Simulation summary

r2SCAN meta-GGA predicts that InCu<sub>2</sub>YO<sub>4</sub> (No. 164) has a root-mean-square displacement of yttrium along the c axis at 298 K of 0.129 Å, a u<sub>rms</sub> of Y perpendicular to c at 298 K of 0.060 Å, a root-mean-square displacement of copper along the c axis at 298 K of 0.071 Å, a u<sub>rms</sub> of Cu perpendicular to c at 298 K of 0.129 Å, a root-mean-square displacement of indium along the c axis at 298 K of 0.090 Å and a u<sub>rms</sub> of In perpendicular to c at 298 K of 0.070 Å.

r²SCAN+rVV10 predicts that ZnBa<sub>2</sub>As<sub>2</sub> (No. 72) has a root-mean-square displacement of arsenic atoms along a at 298 K of 0.108 Å, an rms displacement of As along the b axis at 298 K of 0.103 Å and a root-mean-square displacement of arsenic along the c axis at 298 K of 0.099 Å.

r²SCAN+U gives CuFeAlO4 (P4122) a root-mean-square displacement of copper along the c axis at 298 K of 0.144 Å, a u<sub>rms</sub> of Cu perpendicular to c at 298 K of 0.071 Å, a root-mean-square displacement of iron along the c axis at 298 K of 0.070 Å, a u<sub>rms</sub> of Fe perpendicular to c at 298 K of 0.069 Å, a root-mean-square displacement of aluminum along the c axis at 298 K of 0.065 Å and a u<sub>rms</sub> of Al perpendicular to c at 298 K of 0.063 Å.

r2SCAN meta-GGA gives Sn<sub>2</sub>MgCa<sub>3</sub> (No. 72) a root-mean-square displacement of tin atoms along a at 298 K of 0.114 Å, an rms displacement of Sn along the b axis at 298 K of 0.102 Å and a root-mean-square displacement of tin along the c axis at 298 K of 0.107 Å.